Simulation summary

compound, space group, functional, result
KHfTe2, "R3m, #160", PET-OMat-S (machine-learned potential), unit cell volume (hexagonal axes) 379.2 Å³; number of formula units Z 3; volume per atom 31.60 Å³
ordered CdSe0.5S0.5, "P-4m2, #115", PET-OMAD-S+D3(BJ) (machine-learned potential), unit cell volume (4 atoms) 102.4 Å³
ordered Ba0.75Ca0.25O, "Cmmm, #65", MACE-MPA-0 (machine-learned potential), unit cell volume 318.5 Å³; number of atoms in the cell 16
Ni2Cu, "I4/mmm, #139", PBE, unit cell volume (6 atoms) 67.31 Å³
Pd7PtIn4, P-1, PBEsol, unit cell volume 194.3 Å³; number of atoms in the cell 12
AgHg2GaSe4, "I-42m, #121", r2SCAN, unit cell volume (Z = 2) 434.4 Å³
Ba2FeWO6, Fm-3m, PET-OMat-S (machine-learned potential), unit cell volume (40 atoms) 568.3 Å³; volume per atom 14.21 Å³
SrY2O4, "Fd-3m, #227", OFR2, unit cell volume 920.2 Å³; number of atoms in the cell 56; volume per atom 16.43 Å³
YHfRuAg, "P4mm, #99", vdW-DF2, unit cell volume (Z = 1) 86.44 Å³
Ba3CaHf2Se8, "P-3m1, #164", PBEsol, unit cell volume 452.9 Å³; number of atoms in the cell 14; volume per atom 32.35 Å³
RbIrSe2, "R-3m, #166", HSE06, unit cell volume (hexagonal axes) 287.9 Å³; number of atoms in the cell 12
Ga2BAlN3As, "Pm, #6", SevenNet-l3i5 (machine-learned potential), unit cell volume 96.80 Å³; number of atoms in the cell 8
Bi2MnScO6, "P21/c, #14", r2SCAN, unit cell volume (Z = 2) 250.4 Å³; volume per atom 12.52 Å³
Li2MnTeO6, "R3, #146", PBE, "unit cell volume (hexagonal axes, Z = 3) 292.2 Å³"
La2Ir4ZnGe3, "P-4m2, #115", r2SCAN, unit cell volume (Z = 1) 186.2 Å³; volume per atom 18.62 Å³
CaYAsS, "R3m, #160", PET-OMat-S (machine-learned potential), unit cell volume (hexagonal axes) 293.0 Å³; number of formula units Z 3
B2 PdTi, -, EAM (force field), unit cell volume (2 atoms) 33.53 Å³
Li4HfPtO6, "C2, #5", PBEsol, unit cell volume (Z = 2) 227.7 Å³; volume per atom 9.486 Å³
SrMgSi, "Pnma, #62", r2SCAN, unit cell volume 304.4 Å³; number of formula units Z 4
Ta2WVC4, "Pmm2, #25", r2SCAN, unit cell volume (8 atoms) 85.56 Å³; volume per atom 10.69 Å³
VNi6Si, P4/mmm, r2SCAN, unit cell volume (Z = 1) 85.12 Å³
zinc-blende ZnSe, -, PBE+D3(BJ), unit cell volume (8 atoms) 180.8 Å³
La4NiAl3, Pmm2, r2SCAN+rVV10, unit cell volume 218.7 Å³; number of atoms in the cell 8
Gd3MgN, "Pm-3m, #221", r2SCAN, unit cell volume (Z = 1) 119.5 Å³
PrCd3O5, R-3m, r2SCAN, "unit cell volume (hexagonal axes, Z = 6) 841.9 Å³"
FeCo3Ga2, Cmmm, PET-OMat-S (machine-learned potential), unit cell volume 142.0 Å³; number of atoms in the cell 12
CoGa2Al6, "P-62m, #189", r2SCAN, unit cell volume (9 atoms) 140.0 Å³; volume per atom 15.55 Å³
CoBe4Si, "F-43m, #216", PBE, unit cell volume 205.0 Å³; number of atoms in the cell 24
InAlGa2P4, "Pmm2, #25", HSE06, unit cell volume (8 atoms) 172.8 Å³; volume per atom 21.60 Å³
Al4Sb2AsP, "P-42m, #111", PET-OMat-S (machine-learned potential), unit cell volume 207.7 Å³; number of formula units Z 1; volume per atom 25.97 Å³
ZnRuGa, Pmmm, HSE06, unit cell volume (Z = 1) 50.20 Å³; volume per atom 16.73 Å³
HfIrSn, F-43m, PBEsol, unit cell volume (Z = 4) 249.2 Å³